Computed values

C8H14O10 in P21/c by r2SCAN => Eg (r2SCAN, no SOC) 5.32 eV
CuAlGeSe4 in I-4, No. 82 by r2SCAN => Eg (r2SCAN, no SOC) 1.34 eV; vs experiment: CuAlGeSe4 (tetragonal): band gap = 2.25 eV